DFT results

compound, space group, case, functional, result
Ti7WC6N2, Pm, "Pb substituting for Ti (site 1 of 7), 1 in 14", DFT-HSE06, substitution energy E_sub 9.90 eV
F5HfRb, #64, tantalum substitutional on hafnium, DFT-HSE06, (0/1+) level relative to the valence band maximum 6.32 eV; (0/1+) level's depth below the conduction band minimum 2.79 eV; (1-/0) level relative to the valence band maximum 8.72 eV
Y2SiCl2, P-3m1, at 600 K, r2SCAN+rVV10, wavenumber below which modes carry 50% of the heat in a polycrystal with 100 nm grains 78 1/cm; wavenumber below which modes carry 90% of the heat in a polycrystal with 100 nm grains 154 1/cm
CdS3Zn2(510) surface, #20, -, DFT-r2SCAN, surface energy 0.61 J/m2